Simulation summary

WS2 (space group P-6m2) by r²SCAN+rVV10 shifted to the HSE06 gap => calculated absorption onset energy minus bandgap 0.36 eV, absorption threshold for vertical transitions at α = 10 μm⁻¹ 2.37 eV, α_dir(589 nm) 0.00 per μm, photovoltaic efficiency limit of a 0.5 μm film from direct optical transitions 13.2 %
Sn2Sb2Te4S (space group P-3m1) by r²SCAN+rVV10 shifted to the HSE06 gap => calculated absorption onset energy minus bandgap 0.30 eV, absorption threshold for vertical transitions at α = 10 μm⁻¹ 0.96 eV, α_dir(589 nm) 100 per μm, photovoltaic efficiency limit of a 0.5 μm film from direct optical transitions 6.3 %
C12H8ClNO2S2 (space group P-1) by r²SCAN+rVV10 shifted to the HSE06 gap => calculated absorption onset energy minus bandgap 0.09 eV, absorption threshold for vertical transitions at α = 10 μm⁻¹ 3.04 eV, α_dir(589 nm) 0.00 per μm, photovoltaic efficiency limit of a 0.5 μm film from direct optical transitions 8.9 %
Mg8V5O16 (space group P1) by r²SCAN+U shifted to the HSE06 gap => calculated absorption onset energy minus bandgap 0.00 eV, absorption threshold for vertical transitions at α = 10 μm⁻¹ 2.22 eV, α_dir(589 nm) 2.2 per μm, photovoltaic efficiency limit of a 0.5 μm film from direct optical transitions 20.6 %
YAgSeS (space group Cmm2) by r²SCAN shifted to the HSE06 gap => calculated absorption onset energy minus bandgap 0.65 eV, absorption threshold for vertical transitions at α = 10 μm⁻¹ 3.04 eV, α_dir(589 nm) 0.0077 per μm, photovoltaic efficiency limit of a 0.5 μm film from direct optical transitions 8.7 %
Ac2NiCoO6 (space group R-3) by r²SCAN+U shifted to the HSE06 gap => calculated absorption onset energy minus bandgap 1.02 eV, absorption threshold for vertical transitions at α = 10 μm⁻¹ 1.78 eV, α_dir(589 nm) 47 per μm, photovoltaic efficiency limit of a 0.5 μm film from direct optical transitions 8.4 %
Li2CaOsO6 (space group P21/c) by r²SCAN shifted to the HSE06 gap => calculated absorption onset energy minus bandgap 0.31 eV, absorption threshold for vertical transitions at α = 10 μm⁻¹ 2.44 eV, α_dir(589 nm) 0.00 per μm, photovoltaic efficiency limit of a 0.5 μm film from direct optical transitions 13.8 %
LaGdCu2O2Se2 (space group P4mm) by r²SCAN shifted to the HSE06 gap => calculated absorption onset energy minus bandgap 0.06 eV, absorption threshold for vertical transitions at α = 10 μm⁻¹ 3.04 eV, α_dir(589 nm) 0.00 per μm, photovoltaic efficiency limit of a 0.5 μm film from direct optical transitions 12.2 %
BiTeSe (space group C2/m) by r²SCAN+rVV10 shifted to the HSE06 gap => calculated absorption onset energy minus bandgap 0.24 eV, absorption threshold for vertical transitions at α = 10 μm⁻¹ 1.14 eV, α_dir(589 nm) 20 per μm, photovoltaic efficiency limit of a 0.5 μm film from direct optical transitions 13.5 %
KNa3Cu2As2 (space group Pm) by r²SCAN shifted to the HSE06 gap => calculated absorption onset energy minus bandgap 0.52 eV, absorption threshold for vertical transitions at α = 10 μm⁻¹ 1.98 eV, photovoltaic efficiency limit of a 0.5 μm film from direct optical transitions 17.7 %
Cu5Mn2O2(PO4)4 (space group C2) by r²SCAN+U shifted to the HSE06 gap => calculated absorption onset energy minus bandgap 0.13 eV, absorption threshold for vertical transitions at α = 10 μm⁻¹ 2.92 eV, α_dir(589 nm) 0.00 per μm, photovoltaic efficiency limit of a 0.5 μm film from direct optical transitions 12.0 %